DFT results

HfLi₂Na₂Te₄ [C222]; DFT (LDA); cell volume V (Z = 2) 886.1 Å³
Cu₃Ti [Pm3̄m]; HSE03 (remark: doubtful); unit-cell volume (Z = 1) 54.56 Å³
Cl₂FrK [R3̄m]; DFT-PBEsol; conventional cell volume (hexagonal axes) 438.7 Å³; number of formula units Z 3
ORa₄S₃ [C2/m]; HISS; cell volume V (Z = 2) 505.3 Å³